Crystal, Symmetry, Method, Bulk modulus B0 [GPa]
La3P4Rh4, "Immm, No. 71", DFT (r2SCAN), 137
LaSH, P63/mmc, DFT (r2SCAN), 83
TaNbAu2, P4/mmm, PET-OMat-S (machine-learned potential), 181
O3Sr2Zn, "Pnma, No. 62", MACE-MPA-0 (machine-learned potential), 82
CaPt6Sc5, "Cmmm, No. 65", DFT (r2SCAN), 131
Bi3Pd12Zn, "P4/mmm, No. 123", DFT (r2SCAN), 148
F6HgNi, "R-3, No. 148", PET-OMat-S (machine-learned potential), 26
C14H28CoN2O12, "P-1, No. 2", r2SCAN+U+rVV10, 22
TiPd8Cu2, C2/m, DFT (r2SCAN), 182
AlFe7Rh2, "P4/mmm, No. 123", DFT (r2SCAN), 193
Y4CuGa3, P4/mmm, DFT (r2SCAN), 72
Ag32Sc31W, "Im-3m, No. 229", DFT (r2SCAN), 89